ordered CuGaS0.5Te1.5 (C2) (+1% (001) biaxial strain) was studied in PET-MAD-S 1.6 (machine-learned potential), where its E(ε) − E(0) equals 1.387 meV per atom and its average in-plane stress (tensile positive) equals 0.885 GPa.
Within Stillinger-Weber (force field), ordered Cd0.5Zn0.5S0.5Se0.5 (Pmm2) (-1.2% (001) biaxial strain) is found to have an E(ε) − E(0) of 2.331 meV per atom and an average in-plane stress (tensile positive) of -1.314 GPa.
Ge2Sb2Se5 (Cm) (under uniaxial strain of +0.5% in the [100] direction) was studied in DFT-r2SCAN (remark: doubtful: the cells may differ in a second way, such as a distortion that only some of them made, so their differences needn't come from the stated change), where its E(ε) − E(0) equals 1.122 meV per atom and its tension-positive uniaxial stress equals -0.822 GPa.
rock-salt CaO (under uniaxial strain of +1.2% in the [110] direction) was studied in DFT-PBEsol, where its E(ε) − E(0) equals 1.127 meV per atom and its tension-positive uniaxial stress equals 2.259 GPa.
Within PET-OMAD-S+D3(BJ) (machine-learned potential), ordered Al0.8Ga0.2N (Immm) (-2.4% (001) biaxial strain) is found to have an E(ε) − E(0) of 20.14 meV per atom and an average in-plane stress (tensile positive) of -16.81 GPa.
Within PET-OMat-S (machine-learned potential), L12 PtNi3 (Pm-3m) (-1% biaxial strain in the (110) plane) is found to have an E(ε) − E(0) of 2.774 meV per atom and an average in-plane stress (tensile positive) of -3.667 GPa.
Within DFT (LDA), Hf2SnSe6 (P-3m1) (+1.5% biaxial strain parallel to (0001), zero out-of-plane strain) is found to have an E(ε) − E(0) of 4.875 meV per atom and an average in-plane stress (tensile positive) of 2.121 GPa.
Within DFT-PBEsol, ordered Ga0.4Al0.6P0.6As0.4 (R3m) (-0.5% (0001) biaxial strain) is found to have an E(ε) − E(0) of 0.595 meV per atom and an average in-plane stress (tensile positive) of -0.902 GPa.
Within DFT-PBEsol, ScInPbCl6 (P312) (+1.5% strain along [0001], no Poisson relaxation) is found to have an E(ε) − E(0) of 0.201 meV per atom and a tension-positive uniaxial stress of 0.205 GPa.
Within PET-OMAD-S (machine-learned potential), double perovskite Sr2AlTaO6 (Fm-3m) (+1.5% (110) biaxial strain) is found to have an E(ε) − E(0) of 5.730 meV per atom and an average in-plane stress (tensile positive) of 5.091 GPa.
A sheet of CdBr2 (+2% uniaxial strain in its plane, at right angles to a shortest lattice vector) was studied in DFT-r2SCAN, where its E(ε) − E(0) equals 1.220 meV per atom and its in-plane uniaxial stress (+ tensile, − compressive) equals 0.508 N/m.
GaBP2 (P3m1) (+1.6% (10-10) biaxial strain) was studied in DFT-r2SCAN, where its E(ε) − E(0) equals 7.018 meV per atom and its average in-plane stress (tensile positive) equals 4.373 GPa.
4H-Ge (P63/mmc) (+3.6% (11-20) biaxial strain) was studied in HSE12s, where its E(ε) − E(0) equals 32.71 meV per atom and its average in-plane stress (tensile positive) equals 5.511 GPa.
2H-ScCuO2 (P63/mmc) (+1.5% uniaxial strain along [0001], other dimensions held) was studied in MACE-MPA-0 (machine-learned potential), where its E(ε) − E(0) equals 2.967 meV per atom and its tension-positive uniaxial stress equals 4.714 GPa.
Within rev-vdW-DF2, PbS (P63mc) (-1% (0001) biaxial strain) is found to have an E(ε) − E(0) of 1.007 meV per atom and an average in-plane stress (tensile positive) of -0.527 GPa.
Within rev-vdW-DF2, Zr3PtS6Se2 (P3m1) (-1.5% (0001) biaxial strain) is found to have an E(ε) − E(0) of 5.289 meV per atom and an average in-plane stress (tensile positive) of -2.458 GPa.